Computed values

crystal & symmetry & method & longest distance from Cl to its first shell of neighbours [Å] \\
\hline
C$_{10}$H$_{6}$Cl$_{2}$N$_{2}$O$_{4}$ & P$\bar{1}$, #2 & r²SCAN+D3(BJ) & 1.722 \\